rhombohedral MgGeN₂ (space group R3̄m, #166) was studied in PBEsol (remark: doubtful: two programs disagree under PBEsol), where its κl,avg (300 K) equals 19.17 W/mK and its mean phonon thermal conductivity κph at 300 K, excluding phonon-isotope scattering equals 20.22 W/mK.
Within PET-OMat-S (machine-learned potential), tetragonal ordered Ga₀.₅Al₀.₅N (space group P4/nmm, #129) is found to have a κl,avg (300 K) of 12.43 W/mK, a κph(300 K) perpendicular to the c axis of 13.22 W/mK, a lattice thermal conductivity in the c direction at 300 K of 10.84 W/mK and a mean phonon thermal conductivity κph at 300 K, excluding phonon-isotope scattering of 12.49 W/mK.
tetragonal ordered Si₀.₅Ge₀.₅O₂ (space group I4̄m2, #119) was studied in PET-OMat-S (machine-learned potential), where its κl,avg (300 K) equals 27.81 W/mK, its κph(300 K) perpendicular to the c axis equals 26.09 W/mK, its lattice thermal conductivity in the c direction at 300 K equals 31.25 W/mK and its mean phonon thermal conductivity κph at 300 K, excluding phonon-isotope scattering equals 28.44 W/mK.
defect chalcopyrite Al₂CdTe₄ (space group I4̄, #82) was studied in PET-OMat-S (machine-learned potential), where its κl,avg (300 K) equals 3.206 W/mK, its κph(300 K) perpendicular to the c axis equals 3.082 W/mK, its lattice thermal conductivity in the c direction at 300 K equals 3.455 W/mK and its mean phonon thermal conductivity κph at 300 K, excluding phonon-isotope scattering equals 3.258 W/mK.